First-principles data

compound  symmetry  system  functional  remark  result
Cs₃B₆H₁₂S₄Br  P6₃mc  -  r²SCAN  -  incompressibility 13 GPa
CsScMnI6  P312  -3% biaxial strain in the (0001) plane  B1WC  -  theoretical band gap Eg 3.04 eV
AcNi₂As₂  Imm2  -  r²SCAN  -  formation energy from the elements -0.82 eV atom⁻¹
manganese(IV) carbonate (Mn(CO₃)₂)  R3̄  -  r²SCAN+U+rVV10  -  minimum carbon–oxygen bond distance d_min 1.28 angstrom; minimum manganese–oxygen bond distance d_min 1.90 angstrom
P-AuBr(001)/hexagonal MoTe₂(0001)  -  -  r²SCAN+rVV10 with HSE06 band edges  -  VBO (film − the substrate) -0.686 eV; CBO (film − the substrate) 0.609 eV
CsAlTa₈SiTe₈  P4  -  r²SCAN+rVV10  -  area-averaged γ of the equilibrium crystal shape (ECS) 0.23 J m⁻²; dominant facet family's share of the equilibrium crystal shape (ECS) area 67 %; flatness of the Wulff construction 1; formation energy of a 5-nanometer particle -0.526 eV atom⁻¹
KCuTe  P6₃/mmc  -  HSE  -  theoretical minimum direct band gap 1.75 eV
YCu2As2  P-3m1  -  AM05  -  density of states within about 0.2 eV of the Fermi energy 0.431 states/eV per atom
monoclinic hafnia  P2₁/c  pair made of a Ti-on-Hf substitution and a Si-on-Hf substitution (TiHf–SiHf)  HSE  another spin is within 0.1 eV  spin magnetic moment in the -2 charge state 0 μB
Ni15Al4As  P4/mmm  -  r²SCAN  -  incompressibility 203 GPa
TlSrSeCl  R3m  -  r²SCAN+rVV10  -  average partial charge on thallium by Bader partitioning 0.53 e; average partial charge on strontium by Bader partitioning 1.54 e; average partial charge on selenium by Bader partitioning -1.23 e; average partial charge on chlorine by Bader partitioning -0.84 e
crystalline Mo3Pb on amorphous HfSiO4 with 7 O/nm² between them  -  -  r²SCAN with HSE06 band edges  a learned potential made the glass; doubtful  ΦBp 3.982 eV
tetragonal CoPt(001)/hexagonal WN(101̄2) interface  -  -  r²SCAN+rVV10  -  work of separation W_sep 5.30 J m⁻²; shortest nearest-neighbor distance across the interface 2.41 angstrom; contact potential difference Φ(film) − Φ(substrate) 0.24 eV
Sc₂S₅  P1̄  -  r²SCAN+rVV10  -  crystallographic density Dx 2.59 g/cm^3; decomposition energy (negative if stable) 79 meV per atom; cohesive energy (E_coh) 4.90 eV atom⁻¹
V₈Os  I4/mmm  -  r²SCAN  -  total DOS at the Fermi energy calculated with SOC 1.24 per eV per atom; cohesive energy Ec including the spin-orbit interaction 5.18 eV atom⁻¹
RuPS  P2₁/c  99Ru Mössbauer spectrum  r²SCAN  -  isomer shift (IS) at the Ru site relative to Ru metal -0.29 mm/s; nuclear quadrupole coupling constant of ruthenium -0.75 mm/s; principal EFG component Vzz at the Ru site -9.68 ×10²¹ V/m²; Ru-site field-gradient asymmetry parameter 0.11
Ni₄Sb₃Se₅  R3  121Sb Mössbauer spectrum  r²SCAN  -  isomer shift (IS) at the Sb site relative to InSb -2.35 mm/s; nuclear quadrupole coupling constant of antimony -11.87 mm/s; principal EFG component Vzz at the Sb site 27.1 ×10²¹ V/m²; Sb-site field-gradient asymmetry parameter 0.22
Ba₃ZnSi₂  P2₁/c  -  r²SCAN  -  static relative permittivity 23.1
NaAm₃TaO₆  R3̄c  -  r²SCAN  -  theoretical band gap Eg 0.52 eV
Zr₄AlC₂  Cmcm  -  r²SCAN  -  absolute ratio of negative- to positive-Grüneisen mode contributions to thermal expansion at 300 K, calculated with r²SCAN 0.00 %; mean linear thermal expansion coefficient at 300 K within the full quasi-harmonic approximation (r2SCAN) 6.4 ppm/K
stillwellite-type lanthanum borogermanate  P3₁  Ge vacancy (VGe)  HSE  further charges may be stable  trap level Et − Ev (−2/−4) 2.62 eV; trap depth Ec − Et (−2/−4) 3.47 eV
Ba3MgSi2  Ibam  -  r²SCAN  -  m*h,∥c 0.51 m_e; hole effective mass along a 0.77 m_e; hole effective mass along [010] 2.4 m_e
Co6AlGe  P4/mmm  -  r²SCAN  -  crystallographic density Dx 8.34 g/cm^3; cohesive energy (E_coh) 4.59 eV atom⁻¹; DOS(EF) 0.38 per eV per atom
zinc chloroborate (Zn₃B₇O₁₃Cl)  R3c  -  r²SCAN  -  electron Fröhlich parameter αe 2.21; e⁻ polaron binding energy 168 meV; effective mass of the electron polaron 0.91 m_e; hole Fröhlich coupling constant 6.43; average LO phonon energy 74 meV